Computed values

Crystal & Symmetry & System & Theory & Remark & Result \\
\hline
TiWB2 & Amm2 & neutral W-on-Ti antisite, 28-atom cell, from the pure elements & optB86b-vdW & doubtful: it includes the strain energy of another functional's geometry & formation energy 1.38 eV \\
NaAlH$_4$ & Cmcm & lattice parameters set to NaGaH$_4$ values & GAM & - & lowest optical phonon at the zone centre (negative if imaginary) 53.15 cm⁻¹; mean electronic relative permittivity 2.591; long-wavelength refractive index (mean over directions) 1.610 \\
Sn$_2$P$_2$Se$_6$ & P2$_1$/c & I$_\text{Se}$, 4e (0.1, 0.19, 0.94) & DD-RSH-CAM & - & transition level above valence band (+1/-1) 1.22 eV; transition level below conduction band (+1/-1) 0.51 eV \\
NiMnPdS$_4$ & Imma & - & HSE06 hybrid DFT & - & theoretical band gap 0.00 eV \\
Bi$_2$Te$_3$ & Fddd & neutral V$_\text{Bi}$ & r²SCAN+rVV10 & - & change of the net moment by a vacancy 0.00 μB \\
Sr$_2$CuCoN$_2$ & Pmmm & temperature: 300 & Boltzmann equation in the hybrid HSE06 & without scattering by spins & mean lattice thermal conductivity at 300 K by the Boltzmann equation in HSE06 19.83 W/(m K); lattice thermal conductivity in its worst direction at 300 K by the Boltzmann equation in HSE06 6.88 W/(m K); ratio of the best direction's lattice thermal conductivity to the worst's at 300 K by the Boltzmann equation in HSE06 4.54 \\
GeS(001) (Pnma) deposited on HfGeO$_4$(001) (I4$_1$/a) & - & - & r²SCAN+rVV10 with HSE06 band edges & - & valence offset (film less substrate) 3.21 eV; conduction offset (film less substrate) -1.34 eV \\
TiV$_2$WO$_{10}$ & Pc & - & r2SCAN meta-GGA & - & density 3.79 g/cm³; energy above competing phases 1 meV/atom; cohesive energy 6.22 eV/atom \\
3R-ZrCl$_2$ & - & at T = 600 K & r²SCAN+rVV10 & - & lattice thermal conductivity within one 100 nm grain (a) 12 W/(m K); lattice thermal conductivity within one 100 nm grain (b) 12 W/(m K); lattice thermal conductivity within one 100 nm grain (c) 0.57 W/(m K) \\
NaBaGaF$_6$ & P312 & neutral F$_\text{i}$, supercell size: 27 atoms & HSE06 hybrid DFT & - & largest shift of a host atom 0.443 Å \\
LiRa2RuO6 & Fm-3m & - & r2SCAN meta-GGA & - & theoretical band gap with spin-orbit coupling 0.00 eV \\
CaMnO$_2$ & Fd$\bar{3}$m & - & r²SCAN+U & - & elastic constant (C11) 200 GPa; elastic constant (C12) 102 GPa; elastic constant (C44) 80.0 GPa \\
TaWMoAl & Pmmm & (201) surface plane & r2SCAN meta-GGA & - & surface energy 2.82 J/m2 \\
Cd$_4$SeS$_3$ & Pmn2$_1$ & - & r²SCAN+rVV10 & - & shear modulus 15 GPa; Young's modulus 42 GPa \\
Zn$_4$B$_6$O$_{12}$Te & I$\bar{4}$3m & - & r²SCAN shifted to the HSE06 gap & - & refractive index at long wavelengths 1.85; electronic permittivity 3.41; refractive index at 589 nm 1.87; Abbe number 46; onset of direct absorption at 1 per μm 6.06 eV; theoretical onset above band gap 0.01 eV \\
Ti$_2$MoAl & Fm$\bar{3}$m & - & r2SCAN meta-GGA & - & unscreened plasma energy of free electrons 3.56 eV; lowest plasmon 16.81 eV; sunlight absorbed by an opaque piece 40 %; daylight through a 10 nm film 19 %; mean interband ε2 from 800 to 2500 nm 41 \\
CsPo & Pbam & - & r2SCAN meta-GGA & - & formation energy -0.95 eV/atom \\
RuAl$_2$ & I4/mmm & - & PBEsol+DMFT & - & largest lasting moment of a d shell in the paramagnet 0.068 μB; largest instantaneous moment of a d shell 1.383 μB; mass enhancement of the quasiparticles 1.099 \\
Pd$_3$Pt$_3$Si$_8$ & P2/m & lattice parameters set to Pd$_3$Pt$_3$Ge$_8$ values & r2SCAN meta-GGA & - & theoretical band gap 0.00 eV \\
Np2Rh3Pt3 & Pmmm & - & r2SCAN meta-GGA & - & mean Bader charge (Np) 1.54 e; mean Bader charge (Rh) -0.34 e; mean Bader charge (Pt) -0.69 e \\
InNbO$_4$ & F$\bar{4}$3m & - & r2SCAN meta-GGA & - & lowest optical phonon at the zone centre (negative if imaginary) 14.19 cm⁻¹; mean electronic relative permittivity 2.298; long-wavelength refractive index (mean over directions) 1.516; birefringence (extraordinary less ordinary index) 0.000 \\
PdIn$_6$ & P4/mmm & - & r2SCAN meta-GGA & - & width of hyperbolic range 0.00 eV; mean interband ε2 from 800 to 2500 nm 76 \\
FeTi$_2$Si$_2$ & C2/m & - & r2SCAN meta-GGA & - & shortest distance between two atoms 2.188 Å \\
CuHg$_2$AlS$_4$ & I$\bar{4}$ & Cu$_\text{Hg}$, 2b (0 0 0.5), allowed μ$_i$ giving the lowest defect E$_{form}$ & r²SCAN with HSE06 band edges & further charges may be stable & formation energy with Fermi level at valence band top (charge 0) 0.48 eV; formation energy with Fermi level at valence band top (charge -1) 0.98 eV \\
C8H12O6P2 & P21/c & - & r²SCAN+rVV10 shifted to the HSE06 gap & - & refractive index at long wavelengths 1.68; electronic permittivity 2.83; refractive index at 589 nm 1.71; birefringence at long wavelengths 0.152; birefringence at 589 nm 0.170; Abbe number 33 \\
MgPb$_2$S$_2$Se & I4mm & - & DFT-LDA & - & theoretical smallest direct gap 0.880 eV \\
SrCaS$_6$ & C2 & - & r²SCAN+SOC & - & undoped Seebeck coefficient (600 K) 271 μV/K; undoped Seebeck coefficient (900 K) 241 μV/K \\
OsRu on amorphous Al2O3 & - & - & r²SCAN with HSE06 band edges & a learned potential made the glass; doubtful & hole barrier 3.741 eV \\
CdAlPS & R3m & - & PET-OMAD-S (machine-learned potential) & - & volume 22.2 Å³/atom \\
KNi2Te2 & I4/mmm & - & PBEsol+DMFT & - & largest lasting moment of a d shell in the paramagnet 0.192 μB; largest instantaneous moment of a d shell 1.003 μB; mass enhancement of the quasiparticles 1.622 \\
Mg$_5$Au$_6$In & Immm & - & r2SCAN meta-GGA & - & volume 17.9 Å³/atom \\
LiZrIrSn & F$\bar{4}$3m & - & r2SCAN meta-GGA & - & shear modulus 78.7 GPa; Young's modulus 201 GPa; Poisson ratio 0.28; density 10.1 g/cm³; hydrostatic bulk modulus 150 GPa; universal anisotropy index 0.57 \\